Calculated properties

1. V4W5Mo2 (C2/m): DFT-r2SCAN magnetic moment 0.00 μB per atom
2. Tl2RuCl6 (I4/mmm, tetragonal): r2SCAN+rVV10 magnetic moment 0.00 μB per atom
3. fcc lanthanum: DFT-r2SCAN magnetic moment 0.00 μB per atom
4. LaSc(BO3)2 (R-3, rhombohedral): DFT-HSE06 magnetic moment 0.00 μB per atom
5. TiTaAu4 (P4/mmm, tetragonal): DFT-r2SCAN magnetic moment 0.18 μB per atom
6. La2Ni16Ga (R3m): DFT-r2SCAN magnetic moment 0.36 μB per atom
7. Y2IrGe2 (C2/m, monoclinic): DFT-r2SCAN magnetic moment 0.00 μB per atom
8. PaSn2Br8 (C2/m): r2SCAN+rVV10 magnetic moment 0.09 μB per atom
9. Na2MnAuBr6 (P1, triclinic): r2SCAN+U+rVV10 magnetic moment 0.40 μB per atom
10. K6Zn3F14 (P3, trigonal): DFT-r2SCAN magnetic moment 0.09 μB per atom
11. CuGeF6 (R-3, rhombohedral), using the CuSiF6 cell parameters: DFT-PBEsol magnetic moment 0.12 μB per atom
12. MnSn3Br6Cl2 (C2/m, monoclinic): r2SCAN+U+rVV10 magnetic moment 0.00 μB per atom
13. NbPt7B (P4/mcc): DFT (LDA) magnetic moment 0.00 μB per atom
14. HfMnFe (Imma): DFT-r2SCAN magnetic moment 1.12 μB per atom
15. Pu(HF2)F2 (Cmcm): r2SCAN+U magnetic moment 0.00 μB per atom
16. Cr2AlInSe6 (Cm, monoclinic), ferromagnetically ordered: TM magnetic moment 0.60 μB per atom
17. Mn2FeB2 (P4/mbm), (101) surface, 7.7 Å film: DFT-r2SCAN magnetic moment 1.45 μB per atom
18. Sc2SbTe (R-3m, rhombohedral): r2SCAN+rVV10 magnetic moment 0.00 μB per atom
19. FePO (P21/c): DFT (LDA) magnetic moment 0.33 μB per atom
20. Mg2Ti2Se5 (C2/c, monoclinic): r2SCAN+rVV10 magnetic moment 0.00 μB per atom
21. Sr4CaCl10 (Immm): r2SCAN+rVV10 magnetic moment 0.00 μB per atom
22. V2O3F (Cmcm, orthorhombic): r2SCAN+U magnetic moment 0.50 μB per atom
23. Am2CrGa6 (Fm-3m, cubic): DFT-r2SCAN magnetic moment 1.14 μB per atom
24. Ni2VS4 (Imma, orthorhombic): DFT-r2SCAN magnetic moment 0.16 μB per atom